Computed values

Task: estimate the a learned potential, harmonic, at constant volume, on a structure that the potential relaxed and DFT didn't result for Au2PdTa (space group Pmmn, #59) (element: Au).
Answer: constant-volume heat capacity CV at 298 K (MLIP, harmonic approximation) 96.8 J/(mol K)